Computed values

According to DSH, the scandium tungsten oxide Sc6WO12 (space group #148) has a computed min. direct gap of 5.631 eV.

According to PET-MAD-S 1.6 (machine-learned potential), the aluminum silicide Al6Si5 (space group #167) has a V/N of 19 Å³/atom.

According to r2SCAN, a (101)-oriented Sr4Cu2Fe3O8Se2 surface (space group #139) (outermost layer 2 Sr, subsurface 2 O) has a work function Φ of 2.2 eV.

According to r²SCAN+U+rVV10, K6Fe3Br14 (space group P1) has a computed minimum direct band gap of 1.63 eV.